Simulation summary

With r2SCAN+rVV10, we obtain for a-SiC₀.₆₉₅ (density 2.474 g/cm³) (remark: a learned potential made the glass; this method failed its lab check; its conductivities tend to be low) an Allen–Feldman thermal conductivity κ_AF at T = 600 K of 1.09 W/(m K).
Calculations on a-In₂₇.₃Si₈.₂Zn₃.₅O₆₀.₉ with r2SCAN+rVV10 (remark: a learned potential made the glass; this method failed its lab check; its conductivities tend to be low) yield an Allen–Feldman thermal conductivity κ_AF at T = 100 K of 0.406 W/(m K), an Allen–Feldman thermal conductivity κ_AF at T = 150 K of 0.522 W/(m K), an Allen–Feldman thermal conductivity κ_AF at T = 200 K of 0.599 W/(m K), an Allen–Feldman thermal conductivity κ_AF at T = 250 K of 0.652 W/(m K), an Allen–Feldman thermal conductivity κ_AF at T = 400 K of 0.734 W/(m K) and an Allen–Feldman thermal conductivity κ_AF at T = 500 K of 0.759 W/(m K).
With r2SCAN+rVV10, we obtain for a-Si₂₁.₈Al₈.₉Ba₆.₃O₆₃.₁ (remark: a learned potential made the glass; this method failed its lab check; its conductivities tend to be low) an Allen–Feldman thermal conductivity κ_AF at T = 100 K of 0.381 W/(m K), an Allen–Feldman thermal conductivity κ_AF at T = 150 K of 0.524 W/(m K), an Allen–Feldman thermal conductivity κ_AF at T = 200 K of 0.625 W/(m K), an Allen–Feldman thermal conductivity κ_AF at T = 250 K of 0.697 W/(m K), an Allen–Feldman thermal conductivity κ_AF at T = 400 K of 0.826 W/(m K) and an Allen–Feldman thermal conductivity κ_AF at T = 500 K of 0.872 W/(m K).
Calculations on a-Al–Si–O–N (35.1 at.% Al, 8.8 at.% Si, 28.1 at.% O and 28.1 at.% N) with r2SCAN+rVV10 (remark: a learned potential made the glass; this method failed its lab check; its conductivities tend to be low) yield an Allen–Feldman thermal conductivity κ_AF at T = 100 K of 0.542 W/(m K), an Allen–Feldman thermal conductivity κ_AF at T = 150 K of 0.874 W/(m K), an Allen–Feldman thermal conductivity κ_AF at T = 200 K of 1.13 W/(m K), an Allen–Feldman thermal conductivity κ_AF at T = 250 K of 1.31 W/(m K), an Allen–Feldman thermal conductivity κ_AF at T = 400 K of 1.63 W/(m K) and an Allen–Feldman thermal conductivity κ_AF at T = 500 K of 1.73 W/(m K).